formula	symmetry	system	functional	result
WGeSi	I4mm	-	r2SCAN	lowest optical phonon at the zone centre (negative if imaginary) 184.9 cm⁻¹
ordered CuIn0.5Ga0.5O2	P-3m1	-	r2SCAN+rVV10	lowest optical phonon at the zone centre (negative if imaginary) 42.95 cm⁻¹
Ga2YN3	I-4m2	-	PBEsol	lowest optical phonon at the zone centre (negative if imaginary) 120.4 cm⁻¹; mean electronic relative permittivity 6.958; long-wavelength refractive index (mean over directions) 2.638
GeSn2N4	P21/m	-	PET-OMat-S (machine-learned potential)	lowest optical phonon at the zone centre (negative if imaginary) -99.65 cm⁻¹
CdCl2-type NiCl2	R-3m	+2% biaxial strain in the (0001) plane, other dimensions held	rev-vdW-DF2	lowest optical phonon at the zone centre (negative if imaginary) 163.6 cm⁻¹
rutile tin dioxide	P42/mnm	under biaxial strain of -2% in the (001) plane	MACE-MPA-0+D3(BJ) (machine-learned potential)	lowest optical phonon at the zone centre (negative if imaginary) 74.03 cm⁻¹
NiRhAl2	P4/mmm	-	r2SCAN	lowest optical phonon at the zone centre (negative if imaginary) 157.4 cm⁻¹; resistivity from phonons at 300 K (in the basal plane) 8.645 μΩ cm; resistivity from phonons at 300 K (along c) 11.55 μΩ cm; electron-phonon coupling constant λ 0.273; electrons' mean free path at 300 K 19.31 nm
Zr2HfCN2	I4/mmm	-	PBEsol	lowest optical phonon at the zone centre (negative if imaginary) 158.9 cm⁻¹; resistivity from phonons at 300 K (in the basal plane) 11.60 μΩ cm; resistivity from phonons at 300 K (along c) 14.50 μΩ cm; electron-phonon coupling constant λ 0.484; electrons' mean free path at 300 K 8.479 nm
WVC2	R3m	-	PBEsol	lowest optical phonon at the zone centre (negative if imaginary) 123.1 cm⁻¹
2H-silicon	-	pressurized to 4 GPa	PBEsol	lowest optical phonon at the zone centre (negative if imaginary) 81.92 cm⁻¹
Zr2HfN3	P-3m1	-	MACE-MPA-0 (machine-learned potential)	lowest optical phonon at the zone centre (negative if imaginary) 94.73 cm⁻¹
Ti2HfCN2	I4/mmm	-	PBEsol	lowest optical phonon at the zone centre (negative if imaginary) 188.1 cm⁻¹; resistivity from phonons at 300 K (in the basal plane) 31.71 μΩ cm; resistivity from phonons at 300 K (along c) 17.74 μΩ cm; electron-phonon coupling constant λ 0.783; electrons' mean free path at 300 K 3.699 nm